Compound, Symmetry, System, Theory, Remark, Surface energy [J m-2]
Sr3Mg2 (1 0 1), P4/mmm, slab thickness = 12.3 Å, MS-PBEl, doubtful: it includes the strain energy of another functional's geometry, 0.48